First-principles data

Compound  Space group  Method  Compression modulus [GPa]
Cu2MoSe4  I-42m  r2SCAN+rVV10  30